Q: What does LDA give for MgPb4SSe4 [R3m]?
A: The hole effective mass (harmonic mean over directions) is 0.587 m_0.